{"formula": "lead nickel fluoride PbNi2F9", "sg": "C2", "xc": "HSE06", "calculated electronic band gap [eV]": 1.34}
{"formula": "scandium gold oxide ScAuO2", "sg": "R-3m", "xc": "PBEsol", "calculated electronic band gap [eV]": 1.79}
{"formula": "barium palladium germanide BaPdGe2", "sg": "R-3m", "xc": "WC", "calculated electronic band gap [eV]": 0.00}
{"formula": "Ti-V-Au compound Ti5VAu2", "sg": "P-4m2", "xc": "r2SCAN", "calculated electronic band gap [eV]": 0.00}